AlBP2 (P-6m2) was studied in r2SCAN+rVV10, where its unit cell volume equals 83.85 Å³, its number of atoms in the cell equals 4 and its volume per atom equals 20.96 Å³.
tetragonal ThC₂ (thorium dicarbide) (I4/mmm, No. 139) was studied in vdW-DF3-opt2, where its unit cell volume equals 91.08 Å³, its number of formula units Z equals 2 and its volume per atom equals 15.18 Å³.